Simulation summary

* Pd2W [Immm, #71], +3% biaxial strain parallel to (001): EAM (force field) lowest optical phonon frequency at Γ (imaginary shown as negative) 68.57 1/cm
* AlAsB2P2 [I-4m2, #119], +3% biaxial strain parallel to (100): PBEsol lowest optical phonon frequency at Γ (imaginary shown as negative) 147.9 1/cm, direction-averaged lattice contribution to the thermal conductivity at room temperature 88.94 W/(m K), κ_ph(300 K) perpendicular to the c axis 105.7 W/(m K), average lattice thermal conductivity of the isotopically pure crystal at room temperature 90.66 W/(m K)
* Cs2LiAlCl6 [Fm-3m], at 1 GPa: PBEsol lowest optical phonon frequency at Γ (imaginary shown as negative) 62.37 1/cm, ε_∞ (isotropic average) 3.210, directionally averaged long-wavelength refractive index 1.792, n_e − n_o 0.000
* Pt2Zn [Fd-3m, #227]: PBEsol lowest optical phonon frequency at Γ (imaginary shown as negative) -92.74 1/cm